r²SCAN predicts that orthorhombic CsKPtTe2 (Imm2) has a bulk modulus K of 24 GPa. Boltzmann equation in r²SCAN gives Na2ZnSiO4 (Pc) (temperature: 300) a r2SCAN BTE lattice thermal conductivity at room temperature, averaged over x, y and z of 5.31 W/m-K, a smallest principal value of the lattice thermal conductivity tensor at room temperature from the Boltzmann transport equation with r²SCAN of 4.15 W/m-K, an anisotropy factor κ_lat(max)/κ_lat(min) at room temperature from the BTE with the r2SCAN meta-GGA of 1.60, a mean ratio of phonon line width to phonon frequency at room temperature (DFT-BTE, r2SCAN) of 2.58 % and an off-diagonal fraction κOD/κL at room temperature (BTE, r2SCAN) of 6.74 %. HSE06 predicts that monoclinic Bi5Al2O12 (C2/m) has a calculated Eg (one spin channel) of 1.99 eV. r²SCAN predicts that rhombohedral SnBiP2 (R-3m) has an elastic stiffness C11 of 126 GPa, an elastic stiffness C12 of 47.1 GPa, an elastic stiffness C13 of 57.6 GPa, an elastic stiffness C33 of 124 GPa, an elastic stiffness C44 of 55.2 GPa and an elastic stiffness C14 of 15.9 GPa. PBEsol gives hexagonal LiZrNO (P-6m2) a mh* (harmonic average over directions) of 1.238 m_e, a Hill-averaged shear modulus GH of 64.30 GPa, a modulus of elasticity (Hill average) of 171.0 GPa, an elastic constant C11 of 223.3 GPa and an elastic constant C12 of 176.0 GPa. HSE03 gives monoclinic Y4CNS2 (P2/m) a volume per atom of 18.2 Å3/atom. r²SCAN gives orthorhombic Li8Sm7Ge10 (Cmmm) a formation energy per atom of -0.78 eV per atom. a learned potential predicts that a-Si0.95Ta0.05Ox has a mass density (ρ) of 2.433 g/cm3, an atomic density of 65.018 atoms/nm³ and a mean cationic coordination number of 4.048.